KLaPt2O6 in C2/m, monoclinic was studied in r²SCAN+rVV10, where its cell volume equals 344.0 Å³ and its number of formula units Z equals 2. Na4Tl9Bi3 in Pm-3m was studied in r²SCAN, where its cell volume equals 476.2 Å³, its number of atoms in the cell equals 16 and its volume per atom equals 29.76 Å³. Within SevenNet-l3i5 (machine-learned potential), LaZnGe2 in Cmcm, orthorhombic is found to have a cell volume (Z = 4) of 346.0 Å³ and a volume per atom of 21.62 Å³. CsGaAsH in P3m1, trigonal was studied in r²SCAN+D4, where its cell volume (Z = 1) equals 97.34 Å³ and its volume per atom equals 24.33 Å³.